Within r2SCAN with HSE06 band edges, a vacancy on the Ag sublattice (V_{Ag}) in AgCu2PS4 (Pmn21) (under the most favorable growth conditions for the defect) is found to have a ΔEf(q = 0) with the Fermi energy at the VBM of 0.50 eV and a ΔEf(q = -1) with the Fermi energy at the VBM of 0.61 eV.
Pb vacancy in Ca2Pb (Pnma) (in the growth that favours it most) was studied in r2SCAN with HSE06 band edges, where its ΔEf(q = +2) with the Fermi energy at the VBM equals 0.70 eV, its ΔEf(q = +1) with the Fermi energy at the VBM equals 0.58 eV, its ΔEf(q = 0) with the Fermi energy at the VBM equals 0.79 eV and its ΔEf(q = -2) with the Fermi energy at the VBM equals 2.43 eV.
Within r2SCAN with HSE06 band edges, H at an interstitial site (H_{i}) in MgO5Zn4 (P3m1) (under the most favorable growth conditions for the defect) is found to have a ΔEf(q = +1) with the Fermi energy at the VBM of -0.66 eV, a ΔEf(q = 0) with the Fermi energy at the VBM of 2.02 eV and a ΔEf(q = -1) with the Fermi energy at the VBM of 5.31 eV.
Within r2SCAN with HSE06 band edges, a vacancy on the La sublattice (V_{La}) in As2LaO2YZn2 (P4mm) (under the most favorable growth conditions for the defect) (remark: further charges may be stable) is found to have a ΔEf(q = +1) with the Fermi energy at the VBM of 4.13 eV and a ΔEf(q = -3) with the Fermi energy at the VBM of 4.91 eV.
Within r2SCAN+rVV10 with HSE06 band edges, a S interstitial (S_{i}) in AsFS (P21/m) (under the most favorable growth conditions for the defect) (remark: further charges may be stable) is found to have a ΔEf(q = 0) with the Fermi energy at the VBM of 0.82 eV.
Within r2SCAN with HSE06 band edges, Tm at the Pb position in alpha-PbO2 (reservoirs: phases into which the host would decompose) (remark: further charges may be stable) is found to have a ΔEf(q = +1) with the Fermi energy at the VBM of 0.08 eV.
Within r2SCAN with HSE06 band edges, a substitutional N impurity at the S site (N_{S}) in CdCu2S2SiTe2 (Fmm2) (under the most favorable growth conditions for the defect) is found to have a ΔEf(q = 0) with the Fermi energy at the VBM of 3.26 eV and a ΔEf(q = -1) with the Fermi energy at the VBM of 3.31 eV.
A substitutional C impurity at the As site (C_{As}) in As2InK2Li (Cmce) (lattice site 8e (0.25, 0.4, 0.25), growth environment where the defect forms most readily) was studied in r2SCAN+rVV10 with HSE06 band edges, where its ΔEf(q = +1) with the Fermi energy at the VBM equals 3.29 eV, its ΔEf(q = 0) with the Fermi energy at the VBM equals 3.35 eV and its ΔEf(q = -1) with the Fermi energy at the VBM equals 4.05 eV.
Within r2SCAN with HSE06 band edges, H at an interstitial site (H_{i}) in Ca4N4Si (P21/c) (under the most favorable growth conditions for the defect) (remark: further charges may be stable) is found to have a ΔEf(q = +1) with the Fermi energy at the VBM of -0.89 eV and a ΔEf(q = -1) with the Fermi energy at the VBM of 2.12 eV.
A vacancy on the Ag sublattice (V_{Ag}) in AGGS (AgGaGeS4) (I-4) (under the most favorable growth conditions for the defect) was studied in r2SCAN with HSE06 band edges (remark: further charges may be stable), where its ΔEf(q = +1) with the Fermi energy at the VBM equals 1.14 eV, its ΔEf(q = 0) with the Fermi energy at the VBM equals 1.08 eV and its ΔEf(q = -1) with the Fermi energy at the VBM equals 1.55 eV.
H at an interstitial site (H_{i}) in AsBaFZn (P4/nmm) (under the most favorable growth conditions for the defect) was studied in r2SCAN with HSE06 band edges, where its ΔEf(q = +1) with the Fermi energy at the VBM equals 0.91 eV, its ΔEf(q = 0) with the Fermi energy at the VBM equals 1.90 eV and its ΔEf(q = -1) with the Fermi energy at the VBM equals 3.28 eV.
Within r2SCAN with HSE06 band edges, a substitutional Si impurity at the P site (Si_{P}) in BeLiP (P4/nmm) (under the most favorable growth conditions for the defect) is found to have a ΔEf(q = +1) with the Fermi energy at the VBM of 1.31 eV, a ΔEf(q = 0) with the Fermi energy at the VBM of 1.45 eV and a ΔEf(q = -1) with the Fermi energy at the VBM of 1.80 eV.
Within r2SCAN with HSE06 band edges, a substitutional Li impurity at the Sr site (Li_{Sr}) in N3NbSr2 (C2/c) (8f position, fractional coordinates 0.24, 0.2, 0.86, synthesis conditions most favouring the defect) is found to have a ΔEf(q = +2) with the Fermi energy at the VBM of 1.30 eV, a ΔEf(q = 0) with the Fermi energy at the VBM of 2.37 eV and a ΔEf(q = -1) with the Fermi energy at the VBM of 2.92 eV.
A S-on-Si antisite (S_{Si}) in Ac3IS8Si2 (C2/c) (under the most favorable growth conditions for the defect) was studied in r2SCAN+rVV10 with HSE06 band edges (remark: further charges may be stable), where its ΔEf(q = -4) with the Fermi energy at the VBM equals 11.45 eV.
Within r2SCAN with HSE06 band edges, a substitutional F impurity at the O site (F_{O}) in Al2O5Si (Pnnm) (4g (0.08, 0.14, 0), in the defect's most favourable growth limit) (remark: further charges may be stable) is found to have a ΔEf(q = +1) with the Fermi energy at the VBM of -3.33 eV and a ΔEf(q = -1) with the Fermi energy at the VBM of 9.50 eV.
Sb vacancy in LaSb3Te6 (P21/m) (site 2e at 0.61 0.25 0.14, in the growth that favours it most) was studied in r2SCAN+rVV10 with HSE06 band edges (remark: further charges may be stable), where its ΔEf(q = +1) with the Fermi energy at the VBM equals 1.17 eV, its ΔEf(q = -1) with the Fermi energy at the VBM equals 1.25 eV and its ΔEf(q = -3) with the Fermi energy at the VBM equals 1.83 eV.
Within r2SCAN+rVV10 with HSE06 band edges, a vacancy on the Cl sublattice (V_{Cl}) in Cl8CsH2Sb (P-1) (Wyckoff position 2i (0.45, 0.22, 0.11), chemical potentials set by the decomposition products) is found to have a ΔEf(q = +1) with the Fermi energy at the VBM of -1.20 eV, a ΔEf(q = -1) with the Fermi energy at the VBM of 3.41 eV, a ΔEf(q = -2) with the Fermi energy at the VBM of 6.94 eV and a ΔEf(q = -3) with the Fermi energy at the VBM of 10.76 eV.
Interstitial Ge in alpha-PbO2-type GeO2 (Pbcn) (in the growth that favours it most) was studied in r2SCAN with HSE06 band edges (remark: further charges may be stable), where its ΔEf(q = +4) with the Fermi energy at the VBM equals -5.89 eV.
A substitutional Al impurity at the Si site (Al_{Si}) in KP3Si2 (C2/c) (8f position, fractional coordinates 0.25, 0.19, 0.75, synthesis conditions most favouring the defect) was studied in r2SCAN with HSE06 band edges, where its ΔEf(q = 0) with the Fermi energy at the VBM equals 1.15 eV and its ΔEf(q = -1) with the Fermi energy at the VBM equals 1.38 eV.
A substitutional La impurity at the Ta site (La_{Ta}) in B-tantalum pentoxide (C2/c) (under the most favorable growth conditions for the defect) was studied in r2SCAN with HSE06 band edges, where its ΔEf(q = +2) with the Fermi energy at the VBM equals 2.75 eV, its ΔEf(q = +1) with the Fermi energy at the VBM equals 4.36 eV, its ΔEf(q = 0) with the Fermi energy at the VBM equals 5.05 eV and its ΔEf(q = -1) with the Fermi energy at the VBM equals 6.98 eV.
Within r2SCAN with HSE06 band edges, a S-on-Se antisite (S_{Se}) in Mg6S5Se (C2/m) (under the most favorable growth conditions for the defect) is found to have a ΔEf(q = +1) with the Fermi energy at the VBM of -0.11 eV and a ΔEf(q = 0) with the Fermi energy at the VBM of -0.02 eV.
A vacancy on the Mg sublattice (V_{Mg}) in Mg3Se2Te (Cc) (4a (0.03, 0.41, 0.02), allowed μi giving the lowest defect ΔHf) was studied in r2SCAN+rVV10 with HSE06 band edges, where its ΔEf(q = -2) with the Fermi energy at the VBM equals 5.54 eV.
Interstitial H in δ′-SrSiO3 (P21/c) (in the growth that favours it most) was studied in r2SCAN with HSE06 band edges, where its ΔEf(q = +1) with the Fermi energy at the VBM equals -2.34 eV and its ΔEf(q = -1) with the Fermi energy at the VBM equals 6.36 eV.
A vacancy on the O sublattice (V_{O}) in CrVO4-type indium phosphate (8f position, fractional coordinates 0, 0.25, 0.06, synthesis conditions most favouring the defect) was studied in r2SCAN with HSE06 band edges (remark: further charges may be stable), where its ΔEf(q = +2) with the Fermi energy at the VBM equals -2.21 eV, its ΔEf(q = +1) with the Fermi energy at the VBM equals -0.71 eV and its ΔEf(q = 0) with the Fermi energy at the VBM equals 1.06 eV.